La2Ac4O6Te3 (Fmmm)
functional: Meep, on r2SCAN+rVV10 with the gap of HSE06
zone efficiency of a planar lens at 532 nm: 65 %